Ca3PdAg2 (space group P4/mmm) by PET-MAD-S 1.6 (machine-learned potential) => conventional cell volume 142.4 Å³, number of atoms in the cell 6
YInN2 (space group P4/mmm) by DFT (PBEsol) => unit-cell volume 53.98 Å³, number of atoms in the cell 4
BiCu2Sn4 (space group R-3m, #166) by SevenNet-0 (machine-learned potential) => unit cell volume (hexagonal axes, 21 atoms) 525.5 Å³
Nb4C3 (space group R-3m) by DFT (PBEsol) => unit cell volume (hexagonal axes) 256.9 Å³, number of formula units Z 3
fcc Ir (space group Fm-3m) by MEAM (force field) => conventional cell volume (4 atoms) 56.62 Å³
Cs6Ag3Ta2AsTe4S8 (space group Fddd, #70) by r2SCAN+rVV10 => unit cell volume (Z = 8) 6543 Å³
InGaAl5P7 (space group R3m) by GFN1-xTB (tight binding) => unit cell volume (hexagonal axes) 933.4 Å³, number of atoms in the cell 42
PbRhO3 (space group P63/mmc) by MACE-MPA-0 (machine-learned potential) => unit cell volume 139.1 Å³, number of formula units Z 2
Pb2SeI2 (space group R-3m, #166) by HSE06+D3 => cell volume V (hexagonal axes, Z = 3) 522.9 Å³, volume per atom 34.86 Å³
BaPO3 (space group Fm-3m, #225) by SevenNet-l3i5 (machine-learned potential) => cell volume V (40 atoms) 492.6 Å³
Ta2Nb2AsN3 (space group Pmm2, #25) by DFT (r2SCAN) => unit cell volume 99.27 Å³, number of formula units Z 1
KNO3 (space group R3m) by DFT (r2SCAN) => unit cell volume (hexagonal axes) 226.6 Å³, number of formula units Z 3
ordered Mg0.2Cd0.8S (space group I-4m2, #119) by PET-OMat-S (machine-learned potential) => volume of the unit cell 510.3 Å³, number of atoms in the cell 20
Hf2Ti2CN3 (space group Cmmm, #65) by MACE-MPA-0 (machine-learned potential) => cell volume V (16 atoms) 174.2 Å³, volume per atom 10.89 Å³
GdPd3Te4 (space group Pm-3n, #223) by DFT (r2SCAN) => unit cell volume (Z = 2) 421.3 Å³
Mg4In3 (space group P63/m) by DFT (r2SCAN) => unit cell volume (14 atoms) 322.0 Å³, volume per atom 23.00 Å³
Sc2FeGa4Ge2 (space group I4/mmm, #139) by MACE-MPA-0 (machine-learned potential) => volume of the conventional unit cell (Z = 2) 314.7 Å³, volume per atom 17.48 Å³
TlNdTe2 (space group R-3m, #166) by r2SCAN+rVV10 => conventional cell volume (hexagonal axes, 12 atoms) 430.3 Å³, volume per atom 35.86 Å³
Cs2LiLuBi2 (space group Ibam, #72) by r2SCAN+rVV10 => volume of the unit cell 949.7 Å³, number of atoms in the cell 24
Pt3Al (space group I4/mcm, #140) by DFT-LDA => unit cell volume (16 atoms) 228.6 Å³
NiPt3Si4 (space group Pm, #6) by DFT (r2SCAN) => unit cell volume 114.4 Å³, number of atoms in the cell 8
Pd8AuZn2 (space group C2/m, #12) by DFT (PBEsol) => volume of the unit cell (22 atoms) 319.0 Å³
Fe2RbSe2 (space group I4/mmm, #139) by DFT (PBEsol) => cell volume (Z = 2) 207.8 Å³
HfPdNi2Ge2 (space group P4mm, #99) by DFT (PBEsol) => unit cell volume 86.25 Å³, number of atoms in the cell 6